Calculated properties

- Y2OSe2 (Ibam): r2SCAN hole effective mass along the c axis 0.24 m_0, mh* along b 0.80 m_0, hole mass along the a-axis 0.98 m_0
- Al4SnSe7 (Pc), Se vacancy defect (Vac_Se), at (0.37, 0.42, 0.69) on Wyckoff site 2a, growth optimized to form this defect: r2SCAN+rVV10 with HSE06 band edges defect formation energy at the valence band maximum (q = +2) 0.25 eV, defect formation energy at the valence band maximum (q = +1) 1.33 eV, defect formation energy at the valence band maximum (q = 0) 1.81 eV, defect formation energy at the valence band maximum (q = -1) 4.57 eV, defect formation energy at the valence band maximum (q = -2) 6.90 eV, defect formation energy at the valence band maximum (q = -3) 10.21 eV